{"compound": "stannite Cu2CdSnS4", "space_group": "I-42m", "system": "at 300 K", "method": "r²SCAN", "cubic anharmonicity of the forces at classical thermal amplitudes as a percentage of the harmonic term": 22, "percentage of the inverse lifetime of heat-carrying phonons due to four-phonon collisions": 24, "Wigner coherence term as a percentage of total κL": 2}
{"compound": "wurtzite-stannite Cu₂CdSiS₄", "system": "at 300 K", "method": "r²SCAN", "cubic anharmonicity of the forces at classical thermal amplitudes as a percentage of the harmonic term": 21, "percentage of the inverse lifetime of heat-carrying phonons due to four-phonon collisions": 14, "Wigner coherence term as a percentage of total κL": 4}
{"compound": "Y₂ScAlO₆", "space_group": "P2₁/c", "system": "at 600 K", "method": "r²SCAN", "cubic anharmonicity of the forces at classical thermal amplitudes as a percentage of the harmonic term": 18, "percentage of the inverse lifetime of heat-carrying phonons due to four-phonon collisions": 10, "Wigner coherence term as a percentage of total κL": 22}
{"compound": "PdGeSeS₂", "space_group": "C2/m", "system": "at 600 K", "method": "r2SCAN+rVV10", "cubic anharmonicity of the forces at classical thermal amplitudes as a percentage of the harmonic term": 24, "percentage of the inverse lifetime of heat-carrying phonons due to four-phonon collisions": 19, "Wigner coherence term as a percentage of total κL": 2}
{"compound": "NiCoFeF₆", "space_group": "P4₂nm", "system": "at 300 K", "method": "r2SCAN+U", "cubic anharmonicity of the forces at classical thermal amplitudes as a percentage of the harmonic term": 22, "percentage of the inverse lifetime of heat-carrying phonons due to four-phonon collisions": 11, "Wigner coherence term as a percentage of total κL": 7}
{"compound": "Ba₂CaIn₂P₄", "space_group": "C2/m", "system": "at 600 K", "method": "r2SCAN+rVV10", "cubic anharmonicity of the forces at classical thermal amplitudes as a percentage of the harmonic term": 28, "percentage of the inverse lifetime of heat-carrying phonons due to four-phonon collisions": 14, "Wigner coherence term as a percentage of total κL": 14}
{"compound": "MnInO₃", "space_group": "P6₃cm", "system": "at 300 K", "method": "r2SCAN+U", "cubic anharmonicity of the forces at classical thermal amplitudes as a percentage of the harmonic term": 16, "percentage of the inverse lifetime of heat-carrying phonons due to four-phonon collisions": 12, "Wigner coherence term as a percentage of total κL": 13}
{"compound": "hexagonal BaI₂", "system": "at 300 K", "method": "r2SCAN+rVV10", "cubic anharmonicity of the forces at classical thermal amplitudes as a percentage of the harmonic term": 21, "percentage of the inverse lifetime of heat-carrying phonons due to four-phonon collisions": 18, "Wigner coherence term as a percentage of total κL": 36}
{"compound": "BeP2N4", "space_group": "R-3", "system": "at 600 K", "method": "r²SCAN", "cubic anharmonicity of the forces at classical thermal amplitudes as a percentage of the harmonic term": 15, "percentage of the inverse lifetime of heat-carrying phonons due to four-phonon collisions": 4, "Wigner coherence term as a percentage of total κL": 3}
{"compound": "chalcopyrite BeSnN₂", "system": "at 300 K", "method": "r²SCAN", "cubic anharmonicity of the forces at classical thermal amplitudes as a percentage of the harmonic term": 14, "percentage of the inverse lifetime of heat-carrying phonons due to four-phonon collisions": 2, "Wigner coherence term as a percentage of total κL": 1}
{"compound": "NiSO₄", "space_group": "Cmcm", "system": "at 300 K", "method": "r2SCAN+U", "cubic anharmonicity of the forces at classical thermal amplitudes as a percentage of the harmonic term": 12, "percentage of the inverse lifetime of heat-carrying phonons due to four-phonon collisions": 8, "Wigner coherence term as a percentage of total κL": 2}
{"compound": "CaNi₃(CO₃)₄", "space_group": "R32", "system": "at 600 K", "method": "r2SCAN+U", "cubic anharmonicity of the forces at classical thermal amplitudes as a percentage of the harmonic term": 18}
{"compound": "GeO₂", "space_group": "Ama2", "system": "at 600 K", "method": "r²SCAN", "cubic anharmonicity of the forces at classical thermal amplitudes as a percentage of the harmonic term": 21}
{"compound": "Na₂CuF₄", "space_group": "P2₁/c", "system": "at 300 K", "method": "r²SCAN", "cubic anharmonicity of the forces at classical thermal amplitudes as a percentage of the harmonic term": 25, "percentage of the inverse lifetime of heat-carrying phonons due to four-phonon collisions": 16, "Wigner coherence term as a percentage of total κL": 21}
{"compound": "Ca₃Mn₂Si₃O₁₂", "space_group": "I4₁/a", "system": "at 300 K", "method": "r2SCAN+U", "cubic anharmonicity of the forces at classical thermal amplitudes as a percentage of the harmonic term": 14, "percentage of the inverse lifetime of heat-carrying phonons due to four-phonon collisions": 6, "Wigner coherence term as a percentage of total κL": 36}
{"compound": "Y₃O₂(SeO₃)₂Cl", "space_group": "Pnma", "system": "at 300 K", "method": "r²SCAN", "cubic anharmonicity of the forces at classical thermal amplitudes as a percentage of the harmonic term": 15, "percentage of the inverse lifetime of heat-carrying phonons due to four-phonon collisions": 7, "Wigner coherence term as a percentage of total κL": 25}
{"compound": "SrMgP₂O₇", "space_group": "P2₁/c", "system": "at 600 K", "method": "r²SCAN", "cubic anharmonicity of the forces at classical thermal amplitudes as a percentage of the harmonic term": 19, "percentage of the inverse lifetime of heat-carrying phonons due to four-phonon collisions": 19, "Wigner coherence term as a percentage of total κL": 44}
{"compound": "MgVO₂", "space_group": "Fd3̄m", "system": "at 300 K", "method": "r2SCAN+U", "cubic anharmonicity of the forces at classical thermal amplitudes as a percentage of the harmonic term": 15, "percentage of the inverse lifetime of heat-carrying phonons due to four-phonon collisions": 5}
{"compound": "Zn₂OSe", "space_group": "I4̄2d", "system": "at 300 K", "method": "r²SCAN", "cubic anharmonicity of the forces at classical thermal amplitudes as a percentage of the harmonic term": 22, "percentage of the inverse lifetime of heat-carrying phonons due to four-phonon collisions": 10, "Wigner coherence term as a percentage of total κL": 1}
{"compound": "Ca₃Ni₃PdO₈", "space_group": "R3̄m", "system": "at 300 K", "method": "r2SCAN+U", "cubic anharmonicity of the forces at classical thermal amplitudes as a percentage of the harmonic term": 15, "percentage of the inverse lifetime of heat-carrying phonons due to four-phonon collisions": 4, "Wigner coherence term as a percentage of total κL": 5}
{"compound": "BaAs₂O₆", "space_group": "C2/c", "system": "at 600 K", "method": "r²SCAN", "cubic anharmonicity of the forces at classical thermal amplitudes as a percentage of the harmonic term": 19, "percentage of the inverse lifetime of heat-carrying phonons due to four-phonon collisions": 14, "Wigner coherence term as a percentage of total κL": 19}
{"compound": "YOF", "space_group": "Pnma", "system": "at 300 K", "method": "r²SCAN", "cubic anharmonicity of the forces at classical thermal amplitudes as a percentage of the harmonic term": 14, "percentage of the inverse lifetime of heat-carrying phonons due to four-phonon collisions": 5, "Wigner coherence term as a percentage of total κL": 4}
{"compound": "Sc₃GaO₆", "space_group": "R3̄", "system": "at 300 K", "method": "r²SCAN", "cubic anharmonicity of the forces at classical thermal amplitudes as a percentage of the harmonic term": 14, "percentage of the inverse lifetime of heat-carrying phonons due to four-phonon collisions": 3, "Wigner coherence term as a percentage of total κL": 6}
{"compound": "Na₃VOS₃", "space_group": "Cmc2₁", "system": "at 300 K", "method": "r²SCAN", "cubic anharmonicity of the forces at classical thermal amplitudes as a percentage of the harmonic term": 19}
{"compound": "Ta₃W(PO₄)₆", "space_group": "R3", "system": "at 300 K", "method": "r2SCAN+U", "cubic anharmonicity of the forces at classical thermal amplitudes as a percentage of the harmonic term": 13}
{"compound": "Mn₂FeGaO₆", "space_group": "P1", "system": "at 600 K", "method": "r2SCAN+U", "cubic anharmonicity of the forces at classical thermal amplitudes as a percentage of the harmonic term": 22, "percentage of the inverse lifetime of heat-carrying phonons due to four-phonon collisions": 13, "Wigner coherence term as a percentage of total κL": 21}
{"compound": "BaGd₂ZnO₅", "space_group": "Pnma", "system": "at 600 K", "method": "r²SCAN", "cubic anharmonicity of the forces at classical thermal amplitudes as a percentage of the harmonic term": 21, "percentage of the inverse lifetime of heat-carrying phonons due to four-phonon collisions": 19, "Wigner coherence term as a percentage of total κL": 40}
{"compound": "Mg2CdZn2Se5", "space_group": "Imm2", "system": "at 300 K", "method": "r2SCAN+rVV10", "cubic anharmonicity of the forces at classical thermal amplitudes as a percentage of the harmonic term": 22, "percentage of the inverse lifetime of heat-carrying phonons due to four-phonon collisions": 15, "Wigner coherence term as a percentage of total κL": 2}
{"compound": "Ni₂ScTaO₆", "space_group": "R3", "system": "at 600 K", "method": "r2SCAN+U", "cubic anharmonicity of the forces at classical thermal amplitudes as a percentage of the harmonic term": 22, "percentage of the inverse lifetime of heat-carrying phonons due to four-phonon collisions": 7, "Wigner coherence term as a percentage of total κL": 12}
{"compound": "FeGa₂Se₄", "space_group": "P4̄2m", "system": "at 600 K", "method": "r²SCAN", "cubic anharmonicity of the forces at classical thermal amplitudes as a percentage of the harmonic term": 26, "percentage of the inverse lifetime of heat-carrying phonons due to four-phonon collisions": 16, "Wigner coherence term as a percentage of total κL": 2}
{"compound": "Ag2InGaTe2Se2", "space_group": "C2", "system": "at 300 K", "method": "r2SCAN+rVV10", "cubic anharmonicity of the forces at classical thermal amplitudes as a percentage of the harmonic term": 23, "percentage of the inverse lifetime of heat-carrying phonons due to four-phonon collisions": 33, "Wigner coherence term as a percentage of total κL": 19}
{"compound": "V₂MoSiO₆", "space_group": "P1", "system": "at 600 K", "method": "r2SCAN+U", "cubic anharmonicity of the forces at classical thermal amplitudes as a percentage of the harmonic term": 20, "percentage of the inverse lifetime of heat-carrying phonons due to four-phonon collisions": 4, "Wigner coherence term as a percentage of total κL": 9}